LaTaO2Se2 (space group R-3m) by SevenNet-l3i5 (machine-learned potential) → unit cell volume (hexagonal axes, 18 atoms) 341.3 Å³
CaInP (space group #62) by r2SCAN+rVV10 → unit cell volume 303.2 Å³, number of formula units Z 4
Pb5CdSe3Te3 (space group P3m1) by r2SCAN → unit cell volume (12 atoms) 370.9 Å³, volume per atom 30.91 Å³
ordered SrGe0.25Si0.75 (space group #25) by HSE06 → cell volume V 223.1 Å³, number of atoms in the cell 8
MgGa (space group #65) by PBEsol → volume of the unit cell (Z = 4) 148.3 Å³
CaTiO2F2 (space group #160) by SevenNet-0 (machine-learned potential) → unit cell volume (hexagonal axes) 207.4 Å³, number of atoms in the cell 18
CsCl-type CaPd (space group #221) by r2SCAN → unit cell volume 43.02 Å³, number of formula units Z 1, volume per atom 21.51 Å³
cubic BaMoO3 by PBEsol → unit cell volume (5 atoms) 64.72 Å³
Ti3Pt3Ge2Si (space group #44) by PBEsol → unit cell volume 306.2 Å³, number of atoms in the cell 18
SnSi5C6 (space group P3m1) by PET-MAD-S 1.6 (machine-learned potential) → volume of the unit cell (Z = 1) 135.5 Å³
ReNbTe4 (space group P3m1) by rev-vdW-DF2 → unit cell volume (Z = 1) 155.7 Å³
Al2B3As3Sb2 (space group #44) by PET-OMat-S (machine-learned potential) → cell volume 390.9 Å³, number of atoms in the cell 20
Ta3Nb4Co6 (space group #166) by PBEsol → cell volume (hexagonal axes, Z = 3) 538.6 Å³
NaBGeO4 (space group #82) by SevenNet-0 (machine-learned potential) → unit cell volume (Z = 2) 165.4 Å³
RbPbMn2Br8 (space group #147) by r2SCAN+U+rVV10 → unit-cell volume (Z = 1) 395.6 Å³, volume per atom 32.97 Å³
SrEr2O4 (space group Pnma) by r2SCAN → volume of the conventional unit cell (28 atoms) 397.3 Å³